With r²SCAN+rVV10, we obtain for AuLaCaTe3 [C2/m] a V_zz(Ca) of -1.55 ×10²¹ V/m², a Ca quadrupolar asymmetry parameter η_Q of 0.52, a Ca quadrupolar coupling constant C_Q (absolute value) of 1.53 MHz, a frequency of the uppermost Ca NQR line of 0.319 MHz, a V_zz(La) of 2.29 ×10²¹ V/m² and a La quadrupolar asymmetry parameter η_Q of 0.36.

Calculations on Ce2GeBr2 [P-3m1] with HSE06+D3(BJ) (remark: doubtful: it includes the strain energy of another functional's geometry) yield a formation energy per atom of -1.94 eV/atom.

Calculations on CoPrLi2H8 [P-3m1] with r2SCAN yield an average atomic basin volume of lithium from Bader analysis of 3.2 Å^3, an average atomic basin volume of praseodymium from Bader analysis of 19.3 Å^3, an average atomic basin volume of cobalt from Bader analysis of 10.9 Å^3 and an average atomic basin volume of hydrogen from Bader analysis of 7.9 Å^3.

Calculations on V4TiC5 [R-3m] (at 3 GPa) with r2SCAN yield a volume change of -0.948 %.

With r2SCAN, we obtain for Tm5S7 [C2/m] a modulus of rigidity of 45.3 GPa, an E of 116 GPa, a Poisson ratio (ν) of 0.28, a density of 6.81 g/cm^3, a bulk modulus of 88.1 GPa and an elastic anisotropy (universal index) of 0.45.

Calculations on melilite-type MgBa2Ge2O7 with r2SCAN yield a stiffness coefficient c11 of 130 GPa, a stiffness coefficient c12 of 60.1 GPa, a stiffness coefficient c13 of 56.3 GPa, a stiffness coefficient c33 of 124 GPa, a stiffness coefficient c44 of 35.5 GPa and a stiffness coefficient c66 of 43.2 GPa.

Calculations on AuAsF7 [P2_1/c] with r²SCAN+rVV10 yield a ratio of bulk modulus to shear modulus of 2.48, a longitudinal wave speed c_L of 2.23 km/s, a v_t of 1.14 km/s, an average sound velocity of 1.28 km/s, a Debye temperature θ_D of 156 K and a κ_L,min of 0.42 W m-1 K-1.

With r²SCAN+U+rVV10, we obtain for TiIn2CsCl6 [C2/m] a net magnetization of 0.00 Bohr magnetons per atom.

With r2SCAN, we obtain for a random alloy of LaSc0.5Pd0.5O3 [Pnma] a mixing enthalpy ΔH_mix of 5.7 meV per atom, a symmetric Margules parameter W of 0.114 eV per shared site, a net spin magnetic moment per atom of 0.05 Bohr magnetons per atom, a density of 6.62 g/cm^3 and a relative volume deviation from Vegard's law of 0.1 %.

Calculations on Fm-3m Pt(100) on Pnnm RuSb2(010) with r²SCAN+rVV10 with HSE06 band edges (remark: this method failed a lab check: a barrier's change between two metals on one substrate) yield an n-type Schottky barrier of -0.0753 eV and a p-type Schottky barrier of 0.597 eV.

Calculations on osbornite (TiN) with PBE+D3 yield a formation energy per atom of -1.87 eV/atom. In experiments on it, the formation enthalpy is -337.9 kJ/mol (fcc metal lattice, 298 K).

With derived from diffusion Monte Carlo on cohesion (with LDA's fixed nodes) and from the RPA on formation and cohesion (on r²SCAN's orbitals), we obtain for SrSbF5 [Pbcm] an amount by which the random phase approximation underestimates the cohesive energy of 0.18 eV/atom.

With HSE06, we obtain for Fr2LiAlP2 [Ibam] a calculated electronic band gap of 2.01 eV.

With r²SCAN+rVV10 with HSE06 band edges, we obtain for P4/mmm TiAl(110) on C2/m As2Te3(100) (remark: this method failed a lab check: a barrier's change between two metals on one substrate) an n-type Schottky barrier of 0.26 eV and a p-type Schottky barrier of 0.41 eV.

With HSE06, we obtain for C on O's site in amorphous La2Si2O7 (mean over sites) (remark: this method failed its lab check; a learned potential made the glass) a transition level ε(+2/+1) measured from the VBM of 2.52 eV, a transition level ε(+2/+1) measured down from the CBM of 3.31 eV, a transition level ε(+1/0) measured from the VBM of 3.11 eV, a transition level ε(+1/0) measured down from the CBM of 2.72 eV, a transition level ε(0/−1) measured from the VBM of 3.38 eV and a transition level ε(0/−1) measured down from the CBM of 2.46 eV.

Calculations on CuZrY [Cmcm] with r2SCAN yield a partial DOS of Y 4d states at E_F per eV and Y atom of 0.80, a partial DOS of Zr 4d states at E_F per eV and Zr atom of 0.79 and a partial DOS of Cu 3d states at E_F per eV and Cu atom of 0.11.